Computed values

r2SCAN+rVV10 gives tetragonal AlInAs2(001) [zincblende (100)] with a cubic YMg(100) overlayer (remark: this method failed a lab check: work of separation) a work of separation of 2.50 J/m².
r2SCAN+rVV10 predicts that zinc-blende AlSb(100) with a tetragonal Bi2OS2(001) overlayer has a work of separation of 0.50 J/m² and a shortest distance across of 2.38 Å.
r2SCAN+rVV10 predicts that C15 ZrW2(100) with a body-centered tetragonal In(110) overlayer has a work of separation of 3.55 J/m², a shortest distance across of 2.84 Å and a contact potential of -0.0766 eV.
r2SCAN+rVV10 gives TaN(11-20) [P-6m2] with a fluorite-type PrH2(111) overlayer a work of separation of 2.15 J/m², a shortest distance across of 1.96 Å and a contact potential of -1.74 eV.
r2SCAN+rVV10 gives cubic ZnS(110) with a tetragonal SnO2(100) overlayer a work of separation of 0.43 J/m², a shortest distance across of 1.93 Å and an interface dipole of 0.53 eV.
r2SCAN+rVV10 predicts that hexagonal WSe2(0001) with a monoclinic Bi2O3(010) overlayer has a work of separation of 0.277 J/m², a shortest distance across of 3.21 Å and an interface dipole of -0.146 eV.
r2SCAN+rVV10 gives the Ga2O3(01−12) (corundum structure)/Ru(0001) interface (remark: this method failed a lab check: a work of adhesion's change between two substrates) a work of separation of 1.95 J/m², a work of adhesion (at most twice the metal's surface energy) of 1.95 J/m² and a contact angle of 113 degrees.
r2SCAN+rVV10 predicts that R-3m Bi2Te3(0001) on Fm-3m BaO(100) has a work of separation of 0.372 J/m², a shortest distance across of 3.35 Å and an interface dipole of 1.36 eV.
r2SCAN+rVV10 gives the HfO2(100) (polar orthorhombic hafnia structure)/Mo(110) interface (remark: this method failed a lab check: a work of adhesion's change between two substrates) a work of separation of 2.14 J/m², a work of adhesion (at most twice the metal's surface energy) of 2.14 J/m² and a contact angle of 112 degrees.
r2SCAN+rVV10 predicts that α-V2C(111) with a trigonal TiSe2(0001) overlayer has a work of separation of 2.27 J/m², a shortest distance across of 2.35 Å and a contact potential of 1.72 eV.
r2SCAN+rVV10 predicts that tetragonal CsN3(112) with a bcc Ta(110) overlayer (remark: this method failed a lab check: work of separation) has a work of separation of 2.55 J/m².
r2SCAN+rVV10 predicts that cubic BaF2(111) with an orthorhombic Ge2ON2(110) overlayer has a work of separation of 1.09 J/m², a shortest distance across of 1.81 Å and an interface dipole of 2.15 eV.
r2SCAN+rVV10 predicts that Fm-3m ZrN(100) on I4/mmm BaO2(001) (remark: this method failed a lab check: work of separation) has a work of separation of 2.76 J/m².
r2SCAN+rVV10 predicts that the ZnWO4(010) (wolframite type)/Fe(110) interface (remark: this method failed a lab check: a work of adhesion's change between two substrates) has a work of separation of 1.52 J/m², a work of adhesion (at most twice the metal's surface energy) of 1.52 J/m² and a contact angle of 118 degrees.
r2SCAN+rVV10 gives Im-3m W(100) on F-43m BAs(100), fit 3 (remark: this method failed a lab check: work of separation) a work of separation of 3.95 J/m².
r2SCAN+rVV10 gives Fm-3m KF(100) on I41/a AgTcO4(001) a work of separation of 0.440 J/m², a shortest distance across of 2.43 Å and an interface dipole of -1.91 eV.
r2SCAN+rVV10 gives orthorhombic SrZnO2(101) with a half-Heusler HoAuSn(100) overlayer a work of separation of 1.26 J/m², a shortest distance across of 2.16 Å and an interface dipole of 1.79 eV.
r2SCAN+rVV10 predicts that trigonal SrZn2P2(10-11) with a γ′-Cu3Al(001) overlayer (remark: this method failed a lab check: work of separation) has a work of separation of 1.19 J/m².
r2SCAN+rVV10 gives the Ti5Si3(10−10) (Mn5Si3 type)/Au(001) interface (remark: this method failed its lab check) a work of separation of 3.24 J/m², a work of adhesion (at most twice the metal's surface energy) of 2.79 J/m² and a contact angle of 0 degrees.
r2SCAN+rVV10 gives cubic LaP(100) with an emplectite BiCuS2(001) overlayer a work of separation of 0.962 J/m², a shortest distance across of 2.20 Å and an interface dipole of 0.975 eV.
r2SCAN+rVV10 gives Fm-3m Pt(111) on R-3m Bi3Se4(0001) a work of separation of 1.87 J/m², a shortest distance across of 2.45 Å and a contact potential of 1.09 eV.
r2SCAN+rVV10 gives tetragonal CuInS2(110) with a monoclinic SrNb2O6(010) overlayer a work of separation of 0.542 J/m², a shortest distance across of 2.19 Å and an interface dipole of -1.29 eV.
r2SCAN+rVV10 predicts that Im-3m Fe(100) on Pm-3m TiIr3(100) has a work of separation of 6.29 J/m², a shortest distance across of 2.57 Å and a contact potential of -1.09 eV.
r2SCAN+rVV10 predicts that Cmcm CaSO4(100) on P63/mmc MoTe2(0001) has a work of separation of 0.296 J/m², a shortest distance across of 3.36 Å and an interface dipole of -0.0476 eV.
r2SCAN+rVV10 gives tetragonal Cu2HgGeS4(001) with a tetragonal WO3(001) overlayer a work of separation of 0.46 J/m², a shortest distance across of 2.01 Å and an interface dipole of 0.87 eV.
r2SCAN+rVV10 gives the HfO2(−111) (baddeleyite structure)/Ta(110) interface (remark: this method failed a lab check: a work of adhesion's change between two substrates) a work of separation of 2.06 J/m², a work of adhesion (at most twice the metal's surface energy) of 2.06 J/m² and a contact angle of 106 degrees.
r2SCAN+rVV10 gives P-4m2 CdZnTe2(100) [zincblende (110)] on Pnnm OsSb2(110) a work of separation of 0.50 J/m², a shortest distance across of 2.94 Å and an interface dipole of 0.42 eV.
r2SCAN+rVV10 gives tetragonal BaSe3(101) with a hexagonal MoC(10-11) overlayer (remark: this method failed a lab check: work of separation) a work of separation of 2.38 J/m².
r2SCAN+rVV10 predicts that bcc Nb(100) with a fcc Ag(100) overlayer, fit 3 has a work of separation of 2.66 J/m², a shortest distance across of 2.76 Å and a contact potential of 0.652 eV.
r2SCAN+rVV10 gives Fm-3m HoS(100) on I4/mmm Sr2TiO4(001) (remark: this method failed a lab check: work of separation) a work of separation of 1.95 J/m².
r2SCAN+rVV10 gives cubic RuAl(100) with a β-Mo2N(001) overlayer a work of separation of 6.12 J/m², a shortest distance across of 2.04 Å and a contact potential of -0.80 eV.
r2SCAN+rVV10 predicts that the Mo2C(111) (ζ-Fe2N type)/Pd(111) interface has a work of separation of 3.83 J/m², a work of adhesion (at most twice the metal's surface energy) of 3.78 J/m², a contact angle of 0 degrees and a spacing of 1.57 Å.